DFT results

| compound | space group | functional | net magnetization [Bohr magnetons per atom] |
|---|---|---|---|
| Ba2Ga | Pnma | r²SCAN | 0.0 |
| Co2 Li3 Ni2 O8 | P-1, #2 | r2SCAN+U | 0.1 |
| Np3Se4 | I-43d | r²SCAN | 1.9 |
| Co1 Mn1 Ni2 Pd2 | P2/m, #10 | GGA-PBEsol | 1.2 |
| S2 Te2 V1 W1 | P3m1, #156 | DFT-LDA | 0.1 |
| Cl8 Fe2 Li1 Rb1 | C2/m, #12 | r2SCAN+U+rVV10 | 0.0 |
| NaCe3GeS7 | P63 | r²SCAN | 0.2 |
| La3 Mg4 Zn4 | Immm, #71 | r²SCAN | 0.0 |